Simulation summary

Calculations on AgCs$_2$F$_8$ in C2/m, monoclinic with DFT-r2SCAN yield an E$_f$ of -1.63 eV per atom.